Computed values

Calculations on the Cu<sub>4</sub>Al-based alloy with site fractions of 6/16 Zn on the Cu sublattice and 2/4 Ga on the Al sublattice with r2SCAN meta-GGA yield a volumetric change from elements to compound of -4.98 %, a formation energy of -0.0987 eV/atom and an energy relative to the lowest-energy decomposition products of 0.054 eV/atom. With r2SCAN meta-GGA, we obtain for PdSn4 with Ni on 2 of 4 Pd sites a volumetric change from elements to compound of -4.66 %, a formation energy of -0.176 eV/atom and an energy relative to the lowest-energy decomposition products of 0.0073 eV/atom. With r2SCAN meta-GGA, we obtain for the NiSb phase a volumetric change from elements to compound of -18.71 %, a formation energy of -49.20 kJ/mol, an energy relative to the lowest-energy decomposition products of -17.42 kJ/mol, a Young modulus of 150.600 GPa, a bulk modulus of 124.3 GPa and a polycrystalline shear modulus of 58.0 GPa. With r2SCAN meta-GGA, we obtain for Cu<sub>5</sub>Zn<sub>8</sub> in which gallium replaces 2 of 16 zinc atoms a volumetric change from elements to compound of -5.25 %, a formation energy of -0.108 eV/atom and an energy relative to the lowest-energy decomposition products of 0.011 eV/atom. Calculations on the Ag<sub>3</sub>Sn-based alloy with site fractions of 7/18 Zn on the Ag sublattice and 1/6 Ga on the Sn sublattice with r2SCAN meta-GGA (remark: it fails the test of stability) yield a volumetric change from elements to compound of -1.84 %, a formation energy of 0.0525 eV/atom and an energy relative to the lowest-energy decomposition products of 0.075 eV/atom. With r2SCAN meta-GGA, we obtain for the AuIn<sub>2</sub>-based alloy with site fractions of 2/7 Ag on the Au sublattice and 3/14 Al on the In sublattice a volumetric change from elements to compound of 2.69 %, a formation energy of -0.2336 eV/atom and an energy relative to the lowest-energy decomposition products of 0.0385 eV/atom. With r2SCAN meta-GGA, we obtain for the Ni<sub>13</sub>In<sub>9</sub> phase a volumetric change from elements to compound of -14.57 %, a formation energy of -268.0 kJ/mol, an energy relative to the lowest-energy decomposition products of 118.4 kJ/mol, a Young modulus of 142.500 GPa, a bulk modulus of 141.0 GPa and a polycrystalline shear modulus of 53.5 GPa. With r2SCAN meta-GGA, we obtain for the Au<sub>2</sub>Bi phase a volumetric change from elements to compound of -10.1 %, a formation energy of 5.16 kJ/mol and an energy relative to the lowest-energy decomposition products of 5.1 kJ/mol. Calculations on the AuSn<sub>4</sub>-based alloy with site fractions of 2/4 Ni on the Au sublattice and 2/16 Sb on the Sn sublattice with r2SCAN meta-GGA yield a volumetric change from elements to compound of -3.96 %, a formation energy of -0.0684 eV/atom and an energy relative to the lowest-energy decomposition products of 0.048 eV/atom. Calculations on the Cu<sub>9</sub>Al<sub>4</sub>-based alloy with site fractions of 11/36 Pt on the Cu sublattice and 6/16 Zn on the Al sublattice with r2SCAN meta-GGA (remark: it fails the test of stability) yield a volumetric change from elements to compound of -1.77 %, a formation energy of -0.409 eV/atom and an energy relative to the lowest-energy decomposition products of 0.063 eV/atom. With r2SCAN meta-GGA, we obtain for the Cu<sub>6</sub>Sn<sub>5</sub>-based alloy with site fractions of 2/12 Fe on the Cu sublattice and 2/10 Bi on the Sn sublattice (remark: it fails the test of stability) a volumetric change from elements to compound of -7.46 %, a formation energy of 0.0314 eV/atom and an energy relative to the lowest-energy decomposition products of 0.069 eV/atom. Calculations on AuZn3 with In on 7 of 24 Zn sites with r2SCAN meta-GGA (remark: it fails the test of stability) yield a volumetric change from elements to compound of 0.786 %, a formation energy of -0.124 eV/atom and an energy relative to the lowest-energy decomposition products of 0.079 eV/atom. Calculations on PdSn<sub>3</sub> in which bismuth replaces 10 of 24 tin atoms with r2SCAN meta-GGA (remark: it fails the test of stability) yield a volumetric change from elements to compound of -9.65 %, a formation energy of -0.219 eV/atom and an energy relative to the lowest-energy decomposition products of 0.089 eV/atom. Calculations on Cu3Sn with Au on 6 of 30 Cu sites and Zn on 1 of 10 Sn sites with r2SCAN meta-GGA yield a volumetric change from elements to compound of -7.45 %, a formation energy of -0.0177 eV/atom and an energy relative to the lowest-energy decomposition products of 0.055 eV/atom. With r2SCAN meta-GGA, we obtain for the Ni<sub>3</sub>In<sub>7</sub> phase a volumetric change from elements to compound of -10.2 %, a formation energy of -176 kJ/mol and an energy relative to the lowest-energy decomposition products of -15 kJ/mol. With r2SCAN meta-GGA, we obtain for Au<sub>8</sub>Al<sub>3</sub> in which palladium replaces 3 of 32 gold atoms a volumetric change from elements to compound of -2.31 %, a formation energy of -0.331 eV/atom and an energy relative to the lowest-energy decomposition products of 0.0064 eV/atom.